Computed values

| Crystal | Symmetry | Functional | Result |
|---|---|---|---|
| RhTa2B2 | P4/mbm | r2SCAN | states at Fermi level with spin-orbit coupling 0.51 per eV per atom; cohesive energy with spin-orbit coupling 7.25 eV/atom |
| Mg8PdBi2 | C2/m | r2SCAN | states at Fermi level with spin-orbit coupling 0.28 per eV per atom |